Computed values

NaSr3IrO6 in R-3c by MACE-MPA-0 (machine-learned potential) → conventional cell volume (hexagonal axes, Z = 6) 958.2 Å³
CdHgTe2 in Cm by DFT (PBEsol) → conventional cell volume 274.7 Å³, number of formula units Z 2, volume per atom 34.34 Å³
Li2TlAsTe4 in I-42m by hybrid DFT (HSE06) → conventional cell volume (16 atoms) 505.5 Å³
Ca2Pd3Al in R-3m by DFT (PBEsol) → conventional cell volume (hexagonal axes) 331.5 Å³, number of atoms in the cell 18
InMnGaF6 in P312 by DFT (r2SCAN) → conventional cell volume 148.5 Å³, number of atoms in the cell 9
CrB-type YSi in Cmcm by MACE-MPA-0 (machine-learned potential) → conventional cell volume 173.8 Å³, number of formula units Z 4
Mg3Al2N4 in C2/c by DFT (PBE) → conventional cell volume 397.9 Å³, number of atoms in the cell 36
Hg2NF in R3m by DFT (PBE) → conventional cell volume (hexagonal axes, Z = 3) 243.9 Å³
LaIrSn3 in I4mm by DFT (r2SCAN) → conventional cell volume (Z = 2) 252.6 Å³
Hf2Zr2C3O in R-3m by DFT (r2SCAN) → conventional cell volume (hexagonal axes, 24 atoms) 302.2 Å³, volume per atom 12.59 Å³
HfSiC2 in P3m1 by PET-OMat-S+D3(BJ) (machine-learned potential) → conventional cell volume 103.9 Å³, number of formula units Z 2
Mg2WBe3C4 in P-3m1 by hybrid DFT (HSE06) → conventional cell volume 199.0 Å³, number of formula units Z 2, volume per atom 9.950 Å³
MgY in P-6m2 by DFT (PBEsol) → conventional cell volume 163.9 Å³, number of formula units Z 3
YScAu2Ge2 in P3m1 by DFT (LDA) → conventional cell volume (6 atoms) 112.5 Å³
PbCeGe2O8 in I-4 by DFT (r2SCAN) → conventional cell volume (Z = 2) 281.8 Å³
Ni3Pt2Cu in C2/m by DFT (r2SCAN) → conventional cell volume (Z = 4) 299.5 Å³
HfCo6Ga6 in Immm by DFT (r2SCAN) → conventional cell volume 345.0 Å³, number of atoms in the cell 26
La2MnN2Cl2 in I4/mmm by MACE-MPA-0 (machine-learned potential) (remark: doubtful: it relaxed to a cell whose proportions differ from the given one's by over 8%) → conventional cell volume 272.5 Å³, number of atoms in the cell 14
Cs3Ag2O4 in Cmcm by DFT (r2SCAN) → conventional cell volume (36 atoms) 821.9 Å³, volume per atom 22.83 Å³
Ba3RhSe5 in P4/mbm by DFT (r2SCAN) → conventional cell volume 539.3 Å³, number of formula units Z 2
CrNbF6 in I4/mmm by DFT (PBE) → conventional cell volume (16 atoms) 284.3 Å³
V3OsBe8 in P3m1 by DFT (r2SCAN) → conventional cell volume (Z = 1) 113.6 Å³
Ti2Al7C in R-3m by DFT (r2SCAN) → conventional cell volume (hexagonal axes) 462.9 Å³, number of formula units Z 3
Ac2Lu2Te5S in Cm by r2SCAN+D3(BJ)-ATM → conventional cell volume 650.5 Å³, number of atoms in the cell 20, volume per atom 32.53 Å³